DFT results

formula  symmetry  functional  result
Sc4GeSbSe2  P2/m  DFT-r2SCAN  conventional cell volume (Z = 1) 175.5 Å³; volume per atom 21.94 Å³
Ni5PdIn9  P31m  DFT-PBEsol  volume of the conventional unit cell (15 atoms) 266.0 Å³; volume per atom 17.73 Å³